## SrPd<sub>6</sub>Ge<sub>4</sub> in P-6m2
DFT-r2SCAN results
nearest-neighbour bond length d(Pd–Ge): 2.51 Å
nearest-neighbour bond length d(Sr–Ge): 3.18 Å

## AcPdSb in P6<sub>3</sub>/mmc
r2SCAN+rVV10 results
nearest-neighbour bond length d(Pd–Sb): 2.70 Å
nearest-neighbour bond length d(Ac–Pd): 3.45 Å